With r2SCAN meta-GGA, we obtain for Sc5BN6 [R32] a unit-cell volume (hexagonal axes, Z = 3) of 449.7 Å³.

With r2SCAN+D3(BJ), we obtain for Hf3Se2 [I4/mmm] a unit cell volume (Z = 2) of 210.4 Å³ and a volume per atom of 21.04 Å³.